compound, symmetry, system, method, remark, result
fluorite-type PtIn₂, -, [110]–[001] shear strain: +4.5%, GGA-PBEsol, -, lowest zone-center optical phonon frequency (negative if imaginary) 132.6 cm^-1
Ta₂CrFeRu₂, "C2/m, monoclinic", +4.5% [100] uniaxial strain, WC, doubtful, N(E) within ~0.2 eV of EF 1.198 states/eV per atom; spin polarization ratio near the Fermi energy -14.28 %; maximum local spin moment 1.930 μB
Hf2Co2Ni, Immm, -, r2SCAN meta-GGA, -, hafnium 5d density of states at the Fermi energy per eV per hafnium atom 0.69; cobalt 3d density of states at the Fermi energy per eV per cobalt atom 0.54; nickel 3d density of states at the Fermi energy per eV per nickel atom 0.75
ThNI, "P4/nmm, tetragonal", hole carriers, HSE06+SOC, -, peak thermoelectric power factor per relaxation time at 300 K 6.1 ×10¹⁰ W/(m K² s); peak thermoelectric power factor per relaxation time at 600 K 22 ×10¹⁰ W/(m K² s); peak thermoelectric power factor per relaxation time at 900 K 39 ×10¹⁰ W/(m K² s)
Pb2Zn3Se3Te2, R3m, at 1 GPa, SOGGA, -, theoretical smallest valence-to-conduction band gap at the same k-point 1.049 eV
CaGeO3, C2/c, -, r2SCAN+SOC, -, spin-splitting energy ΔE (VB) 0.00 meV; valence-band spin-splitting coefficient α 0.00 eV Å; conduction-electron spin splitting 0.00 meV; linear spin-splitting coefficient of the conduction band 0.00 eV Å
HfZr₅C₃N₃, "P3m1, trigonal", using the HfNb₅C₃N₃ cell parameters, GGA-PBEsol, -, N(E) within ~0.4 eV of EF 0.244 states/eV per atom
BiInS₃, "Pnma, orthorhombic", "sulfur-site nitrogen, 4c position, (x, y, z) = (0.31, 0.25, 0.71), growth chemical potentials minimizing the defect's E_form", r2SCAN+rVV10 with HSE06 band edges, -, ΔEf(q = +3) with the Fermi energy at the VBM -0.07 eV; ΔEf(q = +2) with the Fermi energy at the VBM 1.15 eV; ΔEf(q = +1) with the Fermi energy at the VBM 2.07 eV; ΔEf(q = 0) with the Fermi energy at the VBM 3.09 eV; ΔEf(q = -1) with the Fermi energy at the VBM 3.88 eV
W4PtGaS8, F-43m, -, r2SCAN meta-GGA, "doubtful: the average over energy may be far from the value at the Fermi level itself, and can even change the other way", N(E) within ~0.4 eV of EF 0.429 states/eV per atom
Sr2PbO4-type Cd₂SnO₄, -, -, a fit to the RPA's screening (on r2SCAN's bands), -, inverse screening length μ 1.42 Å⁻¹
InGa2Sn2, P4/mbm, -, r2SCAN meta-GGA, -, ratio of absorption cross-section to particle volume for a small sphere suspended in water at wavelengths of 400 to 700 nm 3.7 μm²/μm³; ratio of absorption cross-section to particle volume for a small sphere suspended in water at wavelengths of 700 to 1350 nm 1.2 μm²/μm³
NiIrPt, "P4mm, tetragonal", -, r2SCAN meta-GGA, -, highest spin moment in any atom-centred sphere 1.00 μB
Cu₅O₄(AsO₄)₂, "P1̄, triclinic", -, r2SCAN meta-GGA, -, antiferromagnetic-to-paramagnetic transition temperature 10 K; mean-field transition temperature TMF 15 K; Weiss temperature -6.4 K; magnon band width 9.8 meV; maximum spin wave speed c_max 5.6 km s⁻¹; slowest magnon speed 2.0 km s⁻¹
chalcopyrite Ga₀.₅Al₀.₅N, -, "nitrogen self-interstitial, Δμ at the growth limit of lowest defect ΔHf", r2SCAN with HSE06 band edges, further charges may be stable, formation energy with the Fermi level at midgap 5.77 eV
ScMg₃In₄, "I4/mmm, tetragonal", -, r2SCAN meta-GGA, -, Fermi-level density of states 0.42 per eV per atom
wurtzite-derived Zn₃WN₄, -, -, r2SCAN meta-GGA, -, E_above_hull 0.0 meV atom⁻¹; cohesive energy 4.36 eV per atom; crystal density 7.43 g/cc; formation energy E_f calculated with spin–orbit coupling (SOC) -0.413 eV per atom